Calculated properties

r2SCAN meta-GGA run on Ag₂Y in No. 139 finished: ω_p = 4.62 eV, root-mean-square Fermi velocity = 6.78 ×10⁵ m/s, interconnect figure of merit ρλ = 16.5 ×10⁻¹⁶ Ω m², plasma frequency along the direction where it is lowest = 4.37 eV, largest principal plasma frequency = 4.74 eV, ρλ product along the best axis = 16.0 ×10⁻¹⁶ Ω m²
r2SCAN meta-GGA run on HfPd6Cu2 in C2/m finished: ω_p = 3.92 eV, root-mean-square Fermi velocity = 5.15 ×10⁵ m/s, interconnect figure of merit ρλ = 17.7 ×10⁻¹⁶ Ω m², plasma frequency along the direction where it is lowest = 3.49 eV, largest principal plasma frequency = 4.63 eV, ρλ product along the best axis = 13.7 ×10⁻¹⁶ Ω m²
r2SCAN meta-GGA run on Cu₂Ir₂Ni₇ in No. 2 finished: ω_p = 3.38 eV, root-mean-square Fermi velocity = 2.34 ×10⁵ m/s, interconnect figure of merit ρλ = 13.0 ×10⁻¹⁶ Ω m², plasma frequency along the direction where it is lowest = 2.79 eV, largest principal plasma frequency = 3.80 eV, ρλ product along the best axis = 11.4 ×10⁻¹⁶ Ω m²
r2SCAN+U+rVV10 run on Co₃TeO₈ in No. 166 finished: ω_p = 0.41 eV, root-mean-square Fermi velocity = 1.69 ×10⁵ m/s, interconnect figure of merit ρλ = 517 ×10⁻¹⁶ Ω m², plasma frequency along the direction where it is lowest = 0.03 eV, largest principal plasma frequency = 0.50 eV, ρλ product along the best axis = 346 ×10⁻¹⁶ Ω m²
r2SCAN+rVV10 run on GaRa₃N₃ in No. 176 finished: ω_p = 0.34 eV, root-mean-square Fermi velocity = 2.54 ×10⁵ m/s, plasma frequency along the direction where it is lowest = 0.27 eV, largest principal plasma frequency = 0.37 eV
r2SCAN meta-GGA run on Mg3CrHf2N6 in C2/m finished: ω_p = 1.29 eV, root-mean-square Fermi velocity = 1.60 ×10⁵ m/s, interconnect figure of merit ρλ = 54.8 ×10⁻¹⁶ Ω m², plasma frequency along the direction where it is lowest = 0.54 eV, largest principal plasma frequency = 1.60 eV, ρλ product along the best axis = 37.7 ×10⁻¹⁶ Ω m²
r2SCAN meta-GGA run on Pd₈YCaB₂ in No. 191 finished: ω_p = 4.11 eV, root-mean-square Fermi velocity = 6.33 ×10⁵ m/s, interconnect figure of merit ρλ = 19.7 ×10⁻¹⁶ Ω m², plasma frequency along the direction where it is lowest = 3.29 eV, largest principal plasma frequency = 5.39 eV, ρλ product along the best axis = 12.1 ×10⁻¹⁶ Ω m²
r2SCAN meta-GGA run on GaZn₂Pt in No. 12 finished: ω_p = 5.71 eV, root-mean-square Fermi velocity = 9.26 ×10⁵ m/s, interconnect figure of merit ρλ = 14.8 ×10⁻¹⁶ Ω m², plasma frequency along the direction where it is lowest = 4.48 eV, largest principal plasma frequency = 6.61 eV, ρλ product along the best axis = 11.5 ×10⁻¹⁶ Ω m²